DFT results

tetragonal Pt-Rh-Ni-Al compound PtRhNiAl3 (P4mm), -2.4% uniaxial strain along [110]; PBEsol+DMFT; electronic heat capacity coefficient γ: 4.458 mJ/(mol K²)
monoclinic Pd8BiTe2 (palladium bismuth telluride) (Cm); r2SCAN; energy above hull: 18 meV/atom; cohesive energy: 3.87 eV/atom; states at Fermi level: 0.48 per eV per atom; unenhanced Sommerfeld coefficient: 12.3 mJ/(mol K²); density: 11.19 g/cm³; formation energy with spin-orbit coupling: -0.241 eV/atom
orthorhombic Nb-Rh-In compound Nb3Rh4In (Pmma); r2SCAN; energy above hull: 50 meV/atom; cohesive energy: 5.87 eV/atom; states at Fermi level: 0.68 per eV per atom; unenhanced Sommerfeld coefficient: 12.88 mJ/(mol K²); density: 10.52 g/cm³
orthorhombic Sr2SnSe4 (strontium tin selenide) (Ama2); r2SCAN, harmonic, at constant volume; harmonic heat capacity at 298 K by r2SCAN: 168.7 J/(mol K)
monoclinic As1 La1 Se1 (P2_1/m); r2SCAN+rVV10; energy above hull: 13 meV/atom; cohesive energy: 5.13 eV/atom; states at Fermi level: 0.013 per eV per atom; unenhanced Sommerfeld coefficient: 0.09 mJ/(mol K²); density: 6.36 g/cm³
B2 TiCo; r2SCAN; energy above hull: 0.0 meV/atom; cohesive energy: 5.11 eV/atom; states at Fermi level: 0.58 per eV per atom; unenhanced Sommerfeld coefficient: 2.72 mJ/(mol K²); density: 6.65 g/cm³
alpha-Ti (P63/mmc), +1.5% biaxial strain in the (10-10) plane; PBEsol+DMFT; electronic heat capacity coefficient γ: 2.830 mJ/(mol K²) [expt.: unstrained Ti (P63/mmc): Sommerfeld coefficient 3.4 mJ/(mol K²) (low-temperature calorimetry)]
tetragonal Sc-Nb-Fe compound ScNb4Fe5 (P4/mmm), +1.2% uniaxial strain along [100]; PBEsol+DMFT; electronic heat capacity coefficient γ: 66.18 mJ/(mol K²)
hexagonal Ta-Ir-Ga compound TaIrGa (P-6m2); r2SCAN; energy above hull: 28 meV/atom; cohesive energy: 6.56 eV/atom; states at Fermi level: 0.35 per eV per atom; unenhanced Sommerfeld coefficient: 2.49 mJ/(mol K²); density: 15.99 g/cm³; formation energy with spin-orbit coupling: -0.588 eV/atom
cubic Sr2YRhO6 (strontium yttrium rhodium oxide) (Fm-3m); r2SCAN; energy above hull: 33 meV/atom; cohesive energy: 5.53 eV/atom; states at Fermi level: 0.32 per eV per atom; unenhanced Sommerfeld coefficient: 7.5 mJ/(mol K²); density: 5.57 g/cm³
HoNiO3 (Pnma); r2SCAN+U; energy above hull: 0.0 meV/atom; states at Fermi level: 0.13 per eV per atom; unenhanced Sommerfeld coefficient: 1.50 mJ/(mol K²); density: 8.62 g/cm³; net moment without 4f moments: 1 μB per formula unit
rock-salt MgSe (Fm-3m); r2SCAN; vibrational entropy (50 K): 5.2 J/(mol K); vibrational entropy (100 K): 20.8 J/(mol K); vibrational entropy (200 K): 47.4 J/(mol K); vibrational entropy (298 K): 65.6 J/(mol K); vibrational entropy (600 K): 99.4 J/(mol K); vibrational entropy (1000 K): 124.6 J/(mol K) [expt.: standard entropy 62.76 J/(mol K) (rock salt, 298 K)]
Co4Ni4AsP3 (I4mm), at 10 GPa; PBEsol+DMFT; electronic heat capacity coefficient γ: 8.80 mJ/(mol K²)
tetragonal LiTh2Ir4Si3 (lithium thorium iridium silicide) (P-4m2); r2SCAN; energy above hull: 1 meV/atom; cohesive energy: 6.65 eV/atom; states at Fermi level: 0.55 per eV per atom; unenhanced Sommerfeld coefficient: 13.0 mJ/(mol K²); density: 12.76 g/cm³; formation energy with spin-orbit coupling: -1.049 eV/atom
rhombohedral As1 Pu2 S1 (R-3m); r2SCAN; energy above hull: 13 meV/atom; cohesive energy: 4.88 eV/atom; states at Fermi level: 1.69 per eV per atom; unenhanced Sommerfeld coefficient: 15.92 mJ/(mol K²); density: 10.21 g/cm³; formation energy with spin-orbit coupling: -1.784 eV/atom
monoclinic Na2 O1 S2 Ti1 (P2_1/c); r2SCAN; vibrational entropy (50 K): 15.0 J/(mol K); vibrational entropy (100 K): 54.0 J/(mol K); vibrational entropy (200 K): 121.2 J/(mol K); vibrational entropy (298 K): 170.4 J/(mol K); vibrational entropy (600 K): 267.0 J/(mol K); vibrational entropy (1000 K): 341.4 J/(mol K)
monoclinic Mn-Fe compound MnFe6 (C2/m), +1% uniaxial strain along [010]; PBEsol+DMFT (remark: not the ground state); electronic heat capacity coefficient γ: 53.074 mJ/(mol K²)
tetragonal Ti-Mn-Al compound Ti4Mn4Al (I4mm); r2SCAN+DMFT at 600 K with a fixed double counting; magnetic ions' share of the states at the poorer edge of the gap by DMFT, taken as 0 if there is no gap or a wide band sets it: 0.00 %; electronic heat capacity coefficient by DMFT: 46.8 mJ/(mol K²)
orthorhombic FePtNi2B2 (iron platinum nickel boride) (Fmm2); PBEsol+DMFT; electronic heat capacity coefficient γ: 16.392 mJ/(mol K²)
trigonal P2 Se6 Sn3 (P-3); r2SCAN+rVV10; energy above hull: 151 meV/atom; cohesive energy: 3.28 eV/atom; states at Fermi level: 0.011 per eV per atom; unenhanced Sommerfeld coefficient: 0.3 mJ/(mol K²); density: 5.00 g/cm³; formation energy with spin-orbit coupling: -0.205 eV/atom
orthorhombic Ca-Pt-Ga compound Ca2Pt5Ga4 (Fmmm); r2SCAN; energy above hull: 38 meV/atom; cohesive energy: 4.90 eV/atom; states at Fermi level: 0.28 per eV per atom; unenhanced Sommerfeld coefficient: 7.2 mJ/(mol K²); density: 10.71 g/cm³; formation energy with spin-orbit coupling: -0.880 eV/atom
rhombohedral GaAlCr2O6 (gallium aluminum chromium oxide) (R3); r2SCAN+U; isochoric heat capacity (50 K): 8 J/(mol K); isochoric heat capacity (100 K): 43 J/(mol K); isochoric heat capacity (200 K): 123 J/(mol K); isochoric heat capacity (298 K): 173 J/(mol K); isochoric heat capacity (600 K): 226 J/(mol K); isochoric heat capacity (1000 K): 240 J/(mol K)
Y2PdCu3 (Pmm2); r2SCAN; energy above hull: 47 meV/atom; cohesive energy: 4.41 eV/atom; states at Fermi level: 0.59 per eV per atom; unenhanced Sommerfeld coefficient: 8.34 mJ/(mol K²); density: 7.03 g/cm³
Ti2Ni9Al (P4/mmm); r2SCAN; energy above hull: 1 meV/atom; cohesive energy: 5.03 eV/atom; states at Fermi level: 0.43 per eV per atom; unenhanced Sommerfeld coefficient: 12.1 mJ/(mol K²); density: 8.03 g/cm³